r²SCAN+rVV10 gives MnGeTe4 in P2/m a shear modulus of 13.0 GPa, a Young's modulus of 34.6 GPa, a Poisson ratio of 0.33, a density of 6.44 g/cm³, a hydrostatic bulk modulus of 29.4 GPa and a universal anisotropy index of 1.7.
r2SCAN predicts that Ca2Pt4CuAl3 in P-4m2 has a shear modulus of 37.2 GPa, a Young's modulus of 101 GPa, a Poisson ratio of 0.36, a density of 9.19 g/cm³, a hydrostatic bulk modulus of 119 GPa and a universal anisotropy index of 0.30.
r2SCAN gives La2Rh4AgSb3 in P-4m2 a shear modulus of 33.0 GPa, a Young's modulus of 91.0 GPa, a Poisson ratio of 0.38, a density of 9.08 g/cm³, a hydrostatic bulk modulus of 124 GPa and a universal anisotropy index of 0.68.
r²SCAN+rVV10 gives La2Ni2Zn in Immm, #71 a shear modulus of 21 GPa and a Young's modulus of 58 GPa.
r2SCAN predicts that Rb2NpF8 in I4/mmm, #139 has a shear modulus of 5.1 GPa, a Young's modulus of 14.1 GPa, a Poisson ratio of 0.37, a density of 3.85 g/cm³, a hydrostatic bulk modulus of 16.6 GPa and a universal anisotropy index of 0.83.
r2SCAN gives α-calcium metasilicate in C2/c, #15 a shear modulus of 51.2 GPa, a Young's modulus of 129 GPa, a Poisson ratio of 0.26, a density of 2.92 g/cm³, a hydrostatic bulk modulus of 87.3 GPa and a universal anisotropy index of 0.45. As measured, CaSiO3 (cubic perovskite, Pm-3m) has a bulk modulus of 236 GPa (300 K, isothermal, compression). As measured, CaSiO3 (wollastonite, P-1) has a density of 2.8 g/cm³ (specific gravity of mineral).
r²SCAN+rVV10 predicts that RbCuAu2S2 in C2/m, #12 has a shear modulus of 10.1 GPa, a Young's modulus of 26.0 GPa, a Poisson ratio of 0.29, a density of 6.66 g/cm³, a hydrostatic bulk modulus of 18.2 GPa and a universal anisotropy index of 2.8.
r²SCAN+rVV10 gives Ge2Sb2S5 in P-3m1, #164 a shear modulus of 19.0 GPa, a Young's modulus of 46.9 GPa, a Poisson ratio of 0.23, a density of 4.44 g/cm³, a hydrostatic bulk modulus of 24.6 GPa and a universal anisotropy index of 2.2.